formula, method, remark, vibrational entropy (300 K) [k_B per atom], vibrational zero-point energy [meV atom⁻¹]
"melt-quenched amorphous iron-tantalum-cobalt (67 at.% Fe, 20 at.% Ta and 13 at.% Co)", DFT (r2SCAN), a learned potential made the glass; some cells are partly ordered, 3.78, 34.5
amorphous Y39Ta36Ti25 oxide, r2SCAN+rVV10, a learned potential made the glass, 2.38, 69.2
glassy Si₂₉.₇Ca₁₄O₂₂.₆N₃₃.₈, r2SCAN+rVV10, a learned potential made the glass, 1.70, 95.5
"glassy Si₀.₁₁₅C₀.₈₀₈N₀.₀₇₇:H (22 at.% H, 2.760 g/cm3)", r2SCAN+rVV10, a learned potential made the glass; the glass is under strong stress, 0.616, 192
amorphous Ni56Ir28P16, DFT (r2SCAN), a learned potential made the glass, 3.82, 35.9
"glassy germanium-silicon-selenium (23 at.% Ge, 6 at.% Si and 71 at.% Se)", r2SCAN+rVV10, a learned potential made the glass, 4.70, 30.6
"glassy silicon-tellurium-selenium (8 at.% Si, 14 at.% Te and 78 at.% Se)", r2SCAN+rVV10, a learned potential made the glass, 5.27, 26.4
glassy B-Na-O (cation ratio B:Na = 70:30), r2SCAN+rVV10, a learned potential made the glass, 1.82, 114
glassy Mg-doped SiO₂ (6 cation % Mg), r2SCAN+rVV10, a learned potential made the glass, 1.71, 104
glassy Si-Ca-Al-O (cation ratio Si:Ca:Al = 44:40:16), r2SCAN+rVV10, a learned potential made the glass, 2.02, 86.7
glassy Hf₃₂.₃Si₂.₈O₅₄.₅N₁₀.₄, r2SCAN+rVV10, a learned potential made the glass, 2.41, 70.4
"melt-quenched amorphous nickel-gold-boron-phosphorus (44 at.% Ni, 31 at.% Au, 18 at.% B and 7 at.% P)", DFT (r2SCAN), a learned potential made the glass, 3.94, 40.8
glassy Sn-Al-In-Ga-O (cation ratio Sn:Al:In:Ga = 29:25:24:22), r2SCAN+rVV10, a learned potential made the glass, 2.21, 72.7
amorphous B2O3, r2SCAN+rVV10, a learned potential made the glass, 1.61, 132
glassy Si₂₄.₂Mg₁₇.₅O₄₃.₁N₁₅.₂, r2SCAN+rVV10, a learned potential made the glass, 1.66, 95.0
glassy Hf-Si-Al-O (cation ratio Hf:Si:Al = 40:34:26), r2SCAN+rVV10, a learned potential made the glass, 2.01, 85.9
"glassy germanium-silicon-sulfur (40 at.% Ge, 23 at.% Si and 37 at.% S)", r2SCAN+rVV10, a learned potential made the glass, 3.46, 44.6
glassy Al-Ta-O (cation ratio Al:Ta = 51:49), r2SCAN+rVV10, a learned potential made the glass, 2.07, 80.5
glassy Ti-Al-Hf-O (cation ratio Ti:Al:Hf = 42:29:29), r2SCAN+rVV10, a learned potential made the glass, 2.03, 77.3
"glassy germanium-arsenic-antimony-tellurium (46 at.% Ge, 5 at.% As, 19 at.% Sb and 30 at.% Te)", r2SCAN+rVV10, a learned potential made the glass, 5.17, 23.4
glassy Y-Zr-Si-Hf-O (cation ratio Y:Zr:Si:Hf = 66:18:9:7), r2SCAN+rVV10, a learned potential made the glass, 2.44, 65.5
glassy Si₂₉.₈Al₁₁O₂₄.₈N₃₄.₃, r2SCAN+rVV10, a learned potential made the glass, 1.36, 105
glassy Hf-Sc-Ti-O (cation ratio Hf:Sc:Ti = 69:16:15), r2SCAN+rVV10, a learned potential made the glass, 2.35, 69.1
glassy ITZO (Zn:In:Sn = 40:34:26), r2SCAN+rVV10, a learned potential made the glass, 2.65, 61.5